Computed values

With r2SCAN-L, we obtain for GaAlAg₂SSe₃ [P1] a volume of the conventional unit cell of 191.3 Å³ and a number of formula units Z of 1.
With r²SCAN, we obtain for Sn₂RuTi₆ [P6̄2m] a cell volume V (Z = 1) of 160.8 Å³.
Calculations on L12 Ir₃Ta with BLYP yield a unit cell volume of 62.84 Å³ and a number of formula units Z of 1.
With MACE-MPA-0 (machine-learned potential), we obtain for Ba2Nb2Se2OF2 [I4/mmm] a cell volume V (Z = 2) of 362.0 Å³.
Calculations on NaLiTaNbO6 [R3] with PET-OMAD-S+D3(BJ) (machine-learned potential) yield a conventional cell volume (hexagonal axes) of 331.6 Å³ and a number of formula units Z of 3.
With PET-MAD-S 1.6 (machine-learned potential), we obtain for HfSiC₂ [Pm] a cell volume of 248.0 Å³ and a number of atoms in the cell of 20.
Calculations on InPt [P6₃/mmc] with r²SCAN yield a unit cell volume (Z = 2) of 81.32 Å³.
Calculations on WTiNb₂C₄ [P3m1] with vdW-DF3-opt2 yield a unit-cell volume (8 atoms) of 100.6 Å³.
With r²SCAN, we obtain for SrTlF₅ [C2/c] a cell volume (Z = 4) of 530.9 Å³.
With r²SCAN, we obtain for NbLu₂YO₇ [Cmcm] a volume of the unit cell (44 atoms) of 558.7 Å³ and a volume per atom of 12.70 Å³.
Calculations on Zn₂AgZr [Cmcm] with PET-OMAD-S (machine-learned potential) yield a unit cell volume of 264.1 Å³ and a number of atoms in the cell of 16.
With PET-MAD-S 1.6 (machine-learned potential), we obtain for Sc₃InN₄ [P6̄m2] a volume of the unit cell of 109.3 Å³, a number of formula units Z of 1 and a volume per atom of 13.66 Å³.
With BLYP, we obtain for L10 HgPt a unit-cell volume (Z = 1) of 38.98 Å³.
With r2SCANh, we obtain for Mo₂In₁₈NiO₃₆ [P1] a volume of the conventional unit cell of 689.7 Å³ and a number of atoms in the cell of 57.
Calculations on Cd₃LaMg₂ [Amm2] with TM yield a cell volume V of 285.8 Å³ and a number of atoms in the cell of 12.
With r2SCANh+SOC, we obtain for KRbSb₂S₄ [C2] a conventional cell volume (16 atoms) of 503.7 Å³ and a volume per atom of 31.48 Å³.
With r2SCAN+rVV10, we obtain for MnTeS2 [P2/m] a unit-cell volume (16 atoms) of 373.6 Å³ and a volume per atom of 23.35 Å³.
With r2SCAN+U, we obtain for Pu₂RbCl₅ [I4/mcm] a unit cell volume (Z = 4) of 903.7 Å³.
Calculations on Be₅Rh₃Si [Amm2] with r²SCAN yield a unit cell volume (18 atoms) of 189.2 Å³.
Calculations on Ni [Fm-3m] with r2SCAN+rVV10 yield a cell volume (4 atoms) of 41.63 Å³.
Calculations on CaBa₃SbTe₂Cl [Immm] with PET-MAD-S 1.6 (machine-learned potential) yield a volume of the unit cell (Z = 2) of 634.9 Å³.
Calculations on InLaSr₂Te₄ [P2/m] with PBEsol+D3 yield a cell volume V of 278.0 Å³ and a number of atoms in the cell of 8.
With r²SCAN, we obtain for IrRhSr₂N₂ [Pmmm] a unit cell volume of 111.1 Å³ and a number of formula units Z of 1.
Calculations on Mn₂Y₃K₂Te₈ [P3̄m1] with GGA-PBE yield a unit cell volume (15 atoms) of 540.9 Å³.